* Fe5 Mo1 (space group P-62m): TM (remark: doubtful; another spin order may be lower) magnetic moment 1.40 μB per formula unit
* orthorhombic MnCoSi (space group Pnma): r2SCAN meta-GGA magnetic moment 3.95 μB per formula unit
* Pd7 Rh1 S8 (space group P-4): r2SCAN meta-GGA magnetic moment 0.00 μB per formula unit
* Cs2 Hg1 Si1 Te4 (space group C2): r²SCAN+rVV10 magnetic moment 0.00 μB per formula unit
* Ag2 Al1 Fe2 Ga3 Rh8 (space group I4/mmm): HSE06 hybrid DFT (remark: another spin order may be lower) magnetic moment 10.31 μB per formula unit
* Ag1 O3 Pt1 (space group C2/m): r2SCAN meta-GGA (remark: the magnetic order is undecided) magnetic moment 0.00 μB per formula unit
* Cl1 Cr1 Te1 (space group P3m1): r²SCAN+rVV10 magnetic moment 0.00 μB per formula unit
* Co3 N1 Ni1 (space group Pm-3m): r2SCAN meta-GGA magnetic moment 5.70 μB per formula unit
* Au1 Cl1 (space group P21/m): r²SCAN+rVV10 magnetic moment 0.00 μB per formula unit
* Mg5VO6 (space group C2/m): HSE06 hybrid DFT (remark: other calculations of this phase find no net moment) magnetic moment 3.0 μB per formula unit
* H2 K2 P1 (space group Cm): r2SCAN meta-GGA magnetic moment 0.00 μB per formula unit
* Li2 Ni1 O8 Sn3 (space group P4332): r2SCAN meta-GGA (remark: the magnetic order is undecided) magnetic moment 2.00 μB per formula unit